| Crystal | Symmetry | Method | Result |
|---|---|---|---|
| Ba$_{2}$AmS$_{6}$ | P4$_{2}$/nmc, #137 | r2SCAN+rVV10 | unit cell volume (18 atoms) 464.6 Å³ |
| NaBaSr$_{4}$GeSe$_{5}$ | Amm2, #38 | r²SCAN | unit cell volume 2999 Å³; number of formula units Z 8 |
| Al$_{3}$GaBAs$_{5}$ | R3m, #160 | PET-OMat-S (machine-learned potential) | unit cell volume (hexagonal axes) 651.7 Å³; number of formula units Z 3 |
| CaMgIn$_{6}$ | P-6m2, #187 | r²SCAN | unit cell volume (8 atoms) 201.8 Å³ |